Computed values

Nb<sub>3</sub>Au<sub>2</sub> (space group I4/mmm)
functional: r2SCAN meta-GGA
cell volume V (Z = 2): 176.9 Å³

KTlSb<sub>2</sub>Te<sub>4</sub> (space group R-3m)
functional: r²SCAN+rVV10
cell volume V (hexagonal axes, 24 atoms): 821.5 Å³